TaON (I41md) (at 600 K) was studied in r²SCAN, where its cutoff frequency for 50% of the phonon heat transport in 100 nm grains equals 113 cm⁻¹ and its cutoff frequency for 90% of the phonon heat transport in 100 nm grains equals 367 cm⁻¹.